Simulation summary

crystal & symmetry & system & method & remark & result \\
\hline
CrCo2Ir & No. 40 & - & DFT (r2SCAN) & - & electric field gradient (EFG) V_zz at chromium nuclei 2.36 ×10²¹ V/m²; chromium electric field gradient (EFG) asymmetry parameter 0.03; unsigned quadrupole coupling constant (QCC) of Cr 8.55 MHz; highest Cr NQR frequency 4.27 MHz \\
Na5Nd4Si4O16F & I-4 & Mg on Nd's site & r2SCAN with HSE06 band edges & further charges may be stable; 4f levels left out & transition level ε(0/-) measured from the VBM 1.91 eV; transition level ε(0/-) measured down from the CBM 4.41 eV \\
1T-NbS2 & No. 164 & point defect O_S, 1/18 substitution & HSE06+D3(BJ) & - & electronic density of states near the Fermi level (within about 0.4 eV) 0.355 states/eV per atom \\
Ti4CO5 & No. 2 & - & PBEsol+DMFT & - & largest long-lived d-shell local moment in the paramagnetic state 0.110 Bohr magnetons; largest instantaneous d-electron local moment 1.390 Bohr magnetons \\